DFT results

## P-3m1 Pr2O2S(0001)/P63/mmc InSe(0001) interface
r²SCAN+rVV10 results
ideal work of separation (W_sep): 0.45 J m⁻²
d_min (film–substrate): 3.32 Å
interface dipole (ID): 0.24 eV